DFT results

r2SCAN, quasi-harmonic to first order, at constant pressure run on calcium nitride (Ca3N2) (space group R3̄c, rhombohedral) finished: constant-pressure heat capacity Cp at 300 K computed with the r2SCAN functional = 108.5 J/(mol K) [expt.: Ca3N2 (Ia-3): heat capacity 26.89 cal/(mol K) (293 K)]
r2SCAN, quasi-harmonic to first order, at constant pressure, with the electrons' part, if any run on Li2ZrF6 (space group P-31m) finished: constant-pressure heat capacity Cp at 300 K computed with the r2SCAN functional = 192.6 J/(mol K)